| Compound | Symmetry | Functional | Remark | Result |
|---|---|---|---|---|
| orthorhombic CrMgBO4 | Pnma, no. 62 | r2SCAN+U | - | net magnetic moment 0.00 μB per formula unit |
| trigonal Mn2Bi2Te5 | P-3m1, no. 164 | r2SCAN+rVV10 | - | total magnetic moment 0.00 μB per formula unit |
| trigonal PbFe2Sr3O9 | P-3m1, no. 164 | DFT-PBEsol | another spin order may be lower | total spin moment 6.55 μB/formula unit |
| tetragonal Zr2FeKO6 | P4/mmm, no. 123 | DFT-PBEsol | another spin order may be lower | net moment 5.0 μB/formula unit |
| tetragonal AlInZnTe4 | I-4, no. 82 | DFT-r2SCAN | - | total spin moment 0.00 μB/formula unit |
| Sc5Se4S | I4/m | DFT-r2SCAN | - | net moment 0.00 μB/formula unit |
| orthorhombic PdCs2I2Br4 | Imm2, no. 44 | r2SCAN+rVV10 | - | magnetic moment per formula unit 0.00 μB |
| monoclinic SnGaCuSeS3 | C2/m, no. 12 | DFT-HSE06 | - | net magnetic moment 0.00 μB/formula unit |
| FeAl | Imma | DFT-r2SCAN | - | magnetic moment 0.00 μB per formula unit |
| tetragonal Al4Ni5Mn | P4/mmm, no. 123 | DFT-r2SCAN | - | total spin moment per formula unit 4.72 μB |
| Lu8Y7GaO24 | P-3m1 | DFT-r2SCAN | - | magnetic moment 0.00 μB per formula unit |
| hexagonal VTiGeC | P63mc, no. 186 | DFT-r2SCAN | - | total spin moment per formula unit 0.47 μB |
| monoclinic C4N4Te4 | C2/m, no. 12 | HSE06+D3 | - | total spin moment 0.00 μB per formula unit |
| rhombohedral MgSc4B4ON2 | R-3m, no. 166 | DFT-r2SCAN | - | magnetic moment per formula unit 0.00 μB |
| rhombohedral HfMgF6 | R-3, no. 148 | DFT-r2SCAN | - | total magnetic moment per formula unit 0.00 μB |
| monoclinic Al3BN4 | Cm, no. 8 | r2SCAN+rVV10 | - | total spin moment 0.00 μB per formula unit |
| TiSn3O8 | Cmmm | DFT-r2SCAN | - | magnetic moment 0.00 μB/formula unit |
| triclinic Zr5Lu2O13 | P1, no. 1 | DFT-r2SCAN | - | net magnetic moment 0.00 μB per formula unit |
| monoclinic BrCl3O | P21, no. 4 | rev-vdW-DF2 | - | total magnetic moment 0.00 μB per formula unit |
| monoclinic Ga4Se3S | P2/m, no. 10 | HSE06+D3 | - | net moment per formula unit 0.00 μB |
| rhombohedral Zr13Se24 | R-3, no. 148 | r2SCAN+rVV10 | - | magnetic moment 0.00 μB per formula unit |
| AuVI6 | C2/m | r2SCAN+U+rVV10 | - | net magnetic moment 0.00 μB/formula unit |
| tetragonal Rh2CuO4 | I41/amd, no. 141 | DFT-r2SCAN | - | total spin moment 1.00 μB per formula unit |
| monoclinic MoS3 | P21/m, no. 11 | rev-vdW-DF2 | - | net moment 0.00 μB/formula unit |